DFT results

* Bi$_{3}$O$_{5}$ [P$\bar{1}$], free holes: r²SCAN+SOC (remark: The undoped crystal's own electrons and holes change the coefficient by 10 μV/K or more up to 10¹⁸ per cm³ at 900 K, and the second set's often at heavier doping and lower temperature too. Those values hang on the gap, and on giving electrons and holes the same relaxation time. r2SCAN usually makes a gap too narrow. HSE06 gives these bands a gap of 2.10 eV) highest power factor normalised by the relaxation time at 300 K 12 ×10¹⁰ W/(m K² s), highest power factor normalised by the relaxation time at 600 K 17 ×10¹⁰ W/(m K² s), highest power factor normalised by the relaxation time at 900 K 17 ×10¹⁰ W/(m K² s)